Calculated properties

PBEsol+DMFT run on tetragonal La3Ni2O7 (bilayer lanthanum nickelate) (#139) finished: γ_el = 59.71 mJ/(mol K²)
r2SCAN run on tetragonal SnCu2AgSe4 (#121) finished: E_hull = 10 meV/atom, cohesive energy E_c = 3.31 eV/atom, electronic density of states at the Fermi level N(E_F) = 0.58 per eV per atom, Sommerfeld constant without mass enhancement = 10.96 mJ/(mol K²), volumetric mass density = 5.82 g/cm³, ΔE_f with SOC = -0.301 eV/atom